[PET-MAD-S 1.6 (machine-learned potential)] LaCuSb [P6̄m2, #187]: volume of the unit cell = 74.13 Å³, number of formula units Z = 1
[DFT-PBEsol] Pt₂Ag [P2/m, #10]: cell volume V (Z = 2) = 92.49 Å³
[DFT-HSE06] La2GaTe [P4/mmm]: conventional cell volume (4 atoms) = 130.4 Å³, volume per atom = 32.59 Å³
[DFT-r2SCAN] CrFe [Cmme]: cell volume (8 atoms) = 91.20 Å³, volume per atom = 11.40 Å³